Crystal	Space group	Theory	Result
orthorhombic Ta6W5Mn	Immm	DFT (r2SCAN)	shear modulus 89.3 GPa; Young's modulus 228 GPa; Poisson ratio 0.28; density 17.2 g/cm³
triclinic C24H16Cu2FeI4N8	P-1	r²SCAN+rVV10	shear modulus 7.8 GPa; Young's modulus 20.7 GPa; Poisson ratio 0.33; density 2.72 g/cm³; hydrostatic bulk modulus 18.5 GPa; universal anisotropy index 2.7